Calculated properties

- AlNiMgLa [Cmc2₁, No. 36]: r2SCAN meta-GGA 11 component of the elastic stiffness tensor in Voigt notation 121 GPa, 12 component of the elastic stiffness tensor in Voigt notation 44.9 GPa, 13 component of the elastic stiffness tensor in Voigt notation 53.5 GPa, 22 component of the elastic stiffness tensor in Voigt notation 106 GPa, 23 component of the elastic stiffness tensor in Voigt notation 44.0 GPa, 33 component of the elastic stiffness tensor in Voigt notation 100 GPa
- Ru₄BaB₄ [P4₂/n, No. 86]: r2SCAN meta-GGA 16 component of the elastic stiffness tensor in Voigt notation 13.7 GPa
- InPO₄·H₂O [P-1, No. 2]: r2SCAN meta-GGA 44 component of the elastic stiffness tensor in Voigt notation 32.0 GPa, 55 component of the elastic stiffness tensor in Voigt notation 28.6 GPa, 66 component of the elastic stiffness tensor in Voigt notation 56.2 GPa, 14 component of the elastic stiffness tensor in Voigt notation -5.3 GPa, 15 component of the elastic stiffness tensor in Voigt notation -5.8 GPa, 16 component of the elastic stiffness tensor in Voigt notation -9.5 GPa
- AlIn₃N₄ [Cm, No. 8]: r2SCAN meta-GGA 11 component of the elastic stiffness tensor in Voigt notation 255 GPa, 12 component of the elastic stiffness tensor in Voigt notation 98.3 GPa, 13 component of the elastic stiffness tensor in Voigt notation 114 GPa, 22 component of the elastic stiffness tensor in Voigt notation 247 GPa, 23 component of the elastic stiffness tensor in Voigt notation 108 GPa, 33 component of the elastic stiffness tensor in Voigt notation 242 GPa
- LaScP₂O₈ [P-3m1, No. 164]: r2SCAN meta-GGA 11 component of the elastic stiffness tensor in Voigt notation 215 GPa, 12 component of the elastic stiffness tensor in Voigt notation 105 GPa, 13 component of the elastic stiffness tensor in Voigt notation 67.6 GPa, 33 component of the elastic stiffness tensor in Voigt notation 183 GPa, 44 component of the elastic stiffness tensor in Voigt notation 59.2 GPa, 14 component of the elastic stiffness tensor in Voigt notation 28.1 GPa
- La6GeP2Te3 [C2/m]: r2SCAN+rVV10 44 component of the elastic stiffness tensor in Voigt notation 66.4 GPa, 55 component of the elastic stiffness tensor in Voigt notation 31.8 GPa, 66 component of the elastic stiffness tensor in Voigt notation 26.1 GPa, 15 component of the elastic stiffness tensor in Voigt notation 19.1 GPa, 25 component of the elastic stiffness tensor in Voigt notation -10.9 GPa, 35 component of the elastic stiffness tensor in Voigt notation -8.7 GPa
- SnCuAg₂Te₄ [I-42m, No. 121]: r2SCAN+rVV10 11 component of the elastic stiffness tensor in Voigt notation 58.1 GPa, 12 component of the elastic stiffness tensor in Voigt notation 44.2 GPa, 13 component of the elastic stiffness tensor in Voigt notation 46.1 GPa, 33 component of the elastic stiffness tensor in Voigt notation 64.3 GPa, 44 component of the elastic stiffness tensor in Voigt notation 18.4 GPa, 66 component of the elastic stiffness tensor in Voigt notation 14.6 GPa
- In₂Zn₅Ba₃O₁₁ [F-43m, No. 216]: r2SCAN meta-GGA 11 component of the elastic stiffness tensor in Voigt notation 157 GPa, 12 component of the elastic stiffness tensor in Voigt notation 90.7 GPa, 44 component of the elastic stiffness tensor in Voigt notation 59.4 GPa
- Zr₂B [C2/m, No. 12]: r2SCAN meta-GGA 11 component of the elastic stiffness tensor in Voigt notation 240 GPa, 12 component of the elastic stiffness tensor in Voigt notation 63.6 GPa, 13 component of the elastic stiffness tensor in Voigt notation 73.0 GPa, 22 component of the elastic stiffness tensor in Voigt notation 277 GPa, 23 component of the elastic stiffness tensor in Voigt notation 79.5 GPa, 33 component of the elastic stiffness tensor in Voigt notation 202 GPa
- tavorite LiNiSO₄F: r2SCAN+U 24 component of the elastic stiffness tensor in Voigt notation 10.3 GPa, 25 component of the elastic stiffness tensor in Voigt notation 1.2 GPa, 26 component of the elastic stiffness tensor in Voigt notation -13.9 GPa, 34 component of the elastic stiffness tensor in Voigt notation -1.1 GPa, 35 component of the elastic stiffness tensor in Voigt notation -8.3 GPa, 36 component of the elastic stiffness tensor in Voigt notation -2.9 GPa
- Al₆VNb [P4/mmm, No. 123]: r2SCAN meta-GGA 11 component of the elastic stiffness tensor in Voigt notation 256 GPa, 12 component of the elastic stiffness tensor in Voigt notation 100 GPa, 13 component of the elastic stiffness tensor in Voigt notation 52.2 GPa, 33 component of the elastic stiffness tensor in Voigt notation 287 GPa, 44 component of the elastic stiffness tensor in Voigt notation 115 GPa, 66 component of the elastic stiffness tensor in Voigt notation 148 GPa
- Nb₂Cs₅S₄Cl₉ [Immm, No. 71]: r2SCAN+rVV10 44 component of the elastic stiffness tensor in Voigt notation 13.6 GPa, 55 component of the elastic stiffness tensor in Voigt notation 5.8 GPa, 66 component of the elastic stiffness tensor in Voigt notation 6.3 GPa
- Cu₂As₄S₃Cl₂ [P2₁/m, No. 11]: r2SCAN+rVV10 44 component of the elastic stiffness tensor in Voigt notation 12.3 GPa, 55 component of the elastic stiffness tensor in Voigt notation 11.4 GPa, 66 component of the elastic stiffness tensor in Voigt notation 11.2 GPa, 15 component of the elastic stiffness tensor in Voigt notation -1.9 GPa, 25 component of the elastic stiffness tensor in Voigt notation -2.0 GPa, 35 component of the elastic stiffness tensor in Voigt notation 1.7 GPa
- ZnBa₂P₂ [Cmc2₁, No. 36]: r2SCAN+rVV10 and r2SCAN 44 component of the elastic stiffness tensor in Voigt notation 21.3 GPa, 55 component of the elastic stiffness tensor in Voigt notation 27.5 GPa, 66 component of the elastic stiffness tensor in Voigt notation 34.4 GPa
- FeSrSbO₅ [C2/c, No. 15]: r2SCAN+U (remark: elastically unstable) 11 component of the elastic stiffness tensor in Voigt notation 153 GPa, 12 component of the elastic stiffness tensor in Voigt notation 71.4 GPa, 13 component of the elastic stiffness tensor in Voigt notation 66.8 GPa, 22 component of the elastic stiffness tensor in Voigt notation 249 GPa, 23 component of the elastic stiffness tensor in Voigt notation 87.8 GPa, 33 component of the elastic stiffness tensor in Voigt notation 214 GPa
- Pt₂La₂GeAs [P-6m2, No. 187]: r2SCAN meta-GGA 11 component of the elastic stiffness tensor in Voigt notation 187 GPa, 12 component of the elastic stiffness tensor in Voigt notation 119 GPa, 13 component of the elastic stiffness tensor in Voigt notation 66.5 GPa, 33 component of the elastic stiffness tensor in Voigt notation 125 GPa, 44 component of the elastic stiffness tensor in Voigt notation 38.0 GPa